Calculated properties

Crystal, Symmetry, Theory, Magnetization [T]
Cr1 Mg2 O6 W1, #14, r2SCAN+U, 0.46